Computed values

1. Co₂Pt in No. 8: PBEsol+DMFT linear specific heat coefficient γ 58.56 mJ/(mol K²)
2. Hf₃Nb₃Si₂ in No. 155, superlattice with a 1 + 1 repeat: PBEsol+DMFT linear specific heat coefficient γ 24.216 mJ/(mol K²)
3. MoAl₅ in No. 182: r2SCAN meta-GGA entropy at 298.15 K 132.96 J/(mol K)
4. ZnAl₂SeS₃ in No. 1: r2SCAN meta-GGA molar heat capacity at constant volume at 50 K 35.0 J/(mol K), molar heat capacity at constant volume at 100 K 79.8 J/(mol K), molar heat capacity at constant volume at 200 K 130.9 J/(mol K), molar heat capacity at constant volume at 298 K 151.2 J/(mol K), molar heat capacity at constant volume at 600 K 168.0 J/(mol K), molar heat capacity at constant volume at 1000 K 172.2 J/(mol K)
5. Ba2Au4Zn3Ga in P-4m2: r2SCAN meta-GGA energy above the convex hull 19 meV per atom, cohesive energy (E_coh) 3.07 eV atom⁻¹, total density of states (TDOS) at EF 0.43 per eV per atom, unrenormalised electronic heat capacity coefficient 10.1 mJ/(mol K²), D_calc 9.72 g/cm³, formation energy with SOC -0.572 eV atom⁻¹
6. Y4Ru2Ag, (0001) film, about 8 Å thick (on the ordered crystal's own axes), with La for the outermost Y: PBEsol+DMFT linear specific heat coefficient γ 7.735 mJ/(mol K²)
7. CsSmZnTe₃ in No. 63: r²SCAN+rVV10 vib. entropy (50 K) 60.6 J/(mol K), vib. entropy (100 K) 135.6 J/(mol K), vib. entropy (200 K) 229.8 J/(mol K), vib. entropy (298 K) 287.4 J/(mol K), vib. entropy (600 K) 391.2 J/(mol K), vib. entropy (1000 K) 467.4 J/(mol K)
8. MoGa in No. 63: PBEsol+DMFT linear specific heat coefficient γ 4.408 mJ/(mol K²)
9. Zr2VS4Se2 in P3m1: PBEsol+DMFT linear specific heat coefficient γ 20.430 mJ/(mol K²)
10. TaAu₄ in No. 139: r²SCAN, harmonic, at constant volume harmonic phonon specific heat Cph at 298 K using the r2SCAN functional 122.0 J/(mol K)
11. Cs₂LiNiCl₆ in No. 164: r²SCAN+U+rVV10 energy above the convex hull 43 meV per atom, total density of states (TDOS) at EF 0.37 per eV per atom, unrenormalised electronic heat capacity coefficient 8.7 mJ/(mol K²), D_calc 3.53 g/cm³
12. Y₁₀IrSb₅ in No. 26: r²SCAN+rVV10 energy above the convex hull 9 meV per atom, cohesive energy (E_coh) 5.14 eV atom⁻¹, total density of states (TDOS) at EF 0.61 per eV per atom, unrenormalised electronic heat capacity coefficient 23.0 mJ/(mol K²), D_calc 6.38 g/cm³, formation energy with SOC -1.076 eV atom⁻¹
13. CoPt₃Sb₈ in No. 148: r2SCAN meta-GGA energy above the convex hull 38 meV per atom, cohesive energy (E_coh) 3.90 eV atom⁻¹, total density of states (TDOS) at EF 0.30 per eV per atom, unrenormalised electronic heat capacity coefficient 8.4 mJ/(mol K²), D_calc 10.08 g/cm³, formation energy with SOC -0.380 eV atom⁻¹
14. BaSrSi4 in Pnma: r2SCAN meta-GGA vib. entropy (50 K) 29.4 J/(mol K), vib. entropy (100 K) 79.2 J/(mol K), vib. entropy (200 K) 154.2 J/(mol K), vib. entropy (298 K) 205.8 J/(mol K), vib. entropy (600 K) 304.8 J/(mol K), vib. entropy (1000 K) 380.4 J/(mol K)
15. TiO in No. 189: PBEsol+DMFT linear specific heat coefficient γ 0.526 mJ/(mol K²)
16. NaPd6Si4 in P-6m2: r2SCAN meta-GGA energy above the convex hull 23 meV per atom, cohesive energy (E_coh) 4.63 eV atom⁻¹, total density of states (TDOS) at EF 0.27 per eV per atom, unrenormalised electronic heat capacity coefficient 6.9 mJ/(mol K²), D_calc 7.73 g/cm³
17. ScHf₂Fe₉ in No. 166, +4.5% equibiaxial strain in (0001), other strain components zero: PBEsol+DMFT linear specific heat coefficient γ 233.8 mJ/(mol K²)
18. Ti₂TaCu₆ in No. 191: r2SCAN meta-GGA energy above the convex hull 25 meV per atom, cohesive energy (E_coh) 4.59 eV atom⁻¹, total density of states (TDOS) at EF 0.45 per eV per atom, unrenormalised electronic heat capacity coefficient 9.45 mJ/(mol K²), D_calc 9.22 g/cm³, formation energy with SOC -0.068 eV atom⁻¹
19. La₈RhPd₅ in No. 82: r2SCAN meta-GGA energy above the convex hull 18 meV per atom, cohesive energy (E_coh) 4.82 eV atom⁻¹, total density of states (TDOS) at EF 1.02 per eV per atom, unrenormalised electronic heat capacity coefficient 33.7 mJ/(mol K²), D_calc 7.54 g/cm³
20. CsSrMn₂Cl₈ in No. 147: r²SCAN+U+rVV10 energy above the convex hull 138 meV per atom, total density of states (TDOS) at EF 0.67 per eV per atom, unrenormalised electronic heat capacity coefficient 18.8 mJ/(mol K²), D_calc 2.87 g/cm³
21. V3Al in P4/mmm, (110) surface, 4.3 Å film: PBEsol+DMFT linear specific heat coefficient γ 18.784 mJ/(mol K²)
22. SrMgIn₂ in No. 62: r2SCAN meta-GGA energy above the convex hull 25 meV per atom, cohesive energy (E_coh) 2.52 eV atom⁻¹, total density of states (TDOS) at EF 0.31 per eV per atom, unrenormalised electronic heat capacity coefficient 2.92 mJ/(mol K²), D_calc 5.08 g/cm³
23. ZrPtSn in No. 216: DFT (PBEsol) minimum optical phonon frequency ω_min at the Γ point (imaginary modes negative) 168.3 cm⁻¹, orientation-averaged linear thermal expansion coefficient αL(300 K) 6.954 ppm/°C, average Grüneisen parameter at 300 K 1.666, molar heat capacity at constant pressure and 300 K 72.06 J/(mol K), entropy at 298.15 K 105.06 J/(mol K)
24. Nb₆InSn in No. 200, superlattice with a 1 + 1 repeat: PBEsol+DMFT linear specific heat coefficient γ 40.600 mJ/(mol K²)